Simulation summary

Zr2MoC2 in P-6m2, No. 187 / PET-OMAD-S (machine-learned potential) / cell volume (10 atoms): 141.6 Å³
ordered Ga0.5In0.5N in P-6m2, No. 187 / PET-OMat-S (machine-learned potential) / unit-cell volume (4 atoms): 54.31 Å³
Ta2MoS6 in P-62m / DFT-r2SCAN / unit cell volume (9 atoms): 196.5 Å³
Y2Mg3Ga4 in Cmce, No. 64 / DFT-r2SCAN / volume of the conventional unit cell: 751.3 Å³ / number of atoms in the cell: 36 / volume per atom: 20.87 Å³
PdB in I41/amd, No. 141 / DFT-PBEsol (remark: doubtful: it relaxed to a cell whose proportions differ from the given one's by over 8%) / unit cell volume (16 atoms): 162.5 Å³
Li2NiIn2O5 in C2/c, No. 15 / DFT-r2SCAN / conventional cell volume (40 atoms): 413.6 Å³ / volume per atom: 10.34 Å³
Hg6S2Se3Te in P3m1, No. 156 / DFT-r2SCAN / volume of the conventional unit cell: 353.3 Å³ / number of atoms in the cell: 12
CoSn2 in I4/mcm, No. 140 / DFT-r2SCAN / cell volume: 216.2 Å³ / number of atoms in the cell: 12
CsRbBrI in P4/mmm, No. 123 / r²SCAN+D4 / unit cell volume: 201.8 Å³ / number of atoms in the cell: 4
MgTe in F-43m, No. 216 / r²SCAN+rVV10 / volume of the conventional unit cell (Z = 4): 267.3 Å³
Sb2GaP3 in R3, No. 146 / OFR2 / unit cell volume (hexagonal axes, Z = 6): 896.9 Å³
Mg4Se3Te in P3m1 / DFT-PBE / unit-cell volume: 229.3 Å³ / number of atoms in the cell: 8